Calculations on V3WRu2 [Cmmm] with r2SCAN yield an interband ε2 (0.5 eV) of 76, an interband ε2 (0.75 eV) of 61, an interband ε2 (1 eV) of 92, an interband ε2 (1.25 eV) of 59, an interband ε2 (1.5 eV) of 39 and an interband ε2 (2 eV) of 36.
With MACE-MPA-0 (machine-learned potential), we obtain for UNiSb [P6_3/mmc] (remark: without LO-TO splitting) a top optical phonon of 147 cm-1.
Calculations on the (010) surface of Zr3Zn4In2 [C2/m] (8.8 Å thick) with r2SCAN yield a surface energy of 1.52 J/m2.
With r2SCAN, we obtain for Rb2NaInO3 [Cmme] a distance to the next valence band of 0.03 eV.
Calculations on AlGaPbBr6 [R3] with LDA yield a shear modulus (Hill average) of 7.92 GPa, a Young's modulus (Hill average) of 21.08 GPa, an elastic constant C11 of 35.14 GPa, an elastic constant C12 of 14.66 GPa, an elastic constant C13 of 13.10 GPa and an elastic constant C33 of 34.15 GPa.
Calculations on La3MnFe2C6 [Amm2] with r2SCAN yield a volume of 14.4 Å³/atom.
Calculations on SrRhGa4 [Pmma] with r2SCAN yield a resistivity times mean free path along worst axis of 28.9 ×10⁻¹⁶ Ω m².
With LDA, we obtain for ZrMoSe3Te [P3m1] (under +4.5% shear between [1-100] and [0001]) a density of states within about 0.2 eV of the Fermi level of 0.353 states/eV per atom.
With r²SCAN+U+rVV10, we obtain for KMnBr3 [Pnma] a hole mass (along a) of 3.1 m_e, a hole mass (along b) of 3.4 m_e and a hole mass (along c) of 9.5 m_e.
With r²SCAN with HSE06 band edges, we obtain for the point defect F_O in AgBi3O2(PO4)2 [P1] (Wyckoff 1a, (x, y, z) = (0.82, 0.35, 0.01), μ_i fixed by the compound's decomposition products) a formation energy with Fermi level in mid gap of 0.96 eV.
Calculations on Na4Lu(CO3)3F [Cc] with r²SCAN shifted to the HSE06 gap yield a refractive index at long wavelengths of 1.56, an electronic permittivity of 2.44, a refractive index at 589 nm of 1.57, a birefringence at long wavelengths of 0.112, a birefringence at 589 nm of 0.117 and a Abbe number of 65.
Calculations on K2PuO3 [C2/m] with r²SCAN+U yield a net moment of 0.67 μB/atom.